Calculated properties

1. Ag5In2Cl12 (space group C2/m, no. 12): r2SCAN+rVV10 volume of the unit cell 899.1 Å³, number of formula units Z 2
2. cadmium(II) telluride: PBE unit cell volume (Z = 4) 291.1 Å³
3. 1T-vanadium(IV) selenide: HSE06+D3(BJ) unit cell volume (3 atoms) 56.93 Å³, volume per atom 18.98 Å³
4. La2Rh (space group Fm-3m): PET-OMat-S (machine-learned potential) unit cell volume 358.1 Å³, number of atoms in the cell 12
5. LuSH (space group P-6m2, no. 187): LDA conventional cell volume (3 atoms) 39.41 Å³
6. chalcopyrite AgGaS2 (space group I-42d): PBEsol volume of the unit cell (Z = 4) 339.6 Å³
7. BeCdSnGeP4 (space group I-4): MACE-MPA-0 (machine-learned potential) unit cell volume 347.8 Å³, number of formula units Z 2
8. Hf6In2N (space group P-3m1, no. 164): rVV10 cell volume 179.7 Å³, number of formula units Z 1
9. hexagonal niobium diboride: PET-OMAD-S (machine-learned potential) unit cell volume 27.32 Å³, number of formula units Z 1
10. cubic Laves phase ScCo2: BLYP cell volume 338.4 Å³, number of formula units Z 8
11. KNbS2 (space group R3m, no. 160): r2SCAN unit cell volume (hexagonal axes) 241.4 Å³, number of atoms in the cell 12, volume per atom 20.12 Å³
12. FeRuO4 (space group I41md): r2SCAN unit cell volume 247.9 Å³, number of formula units Z 4, volume per atom 10.33 Å³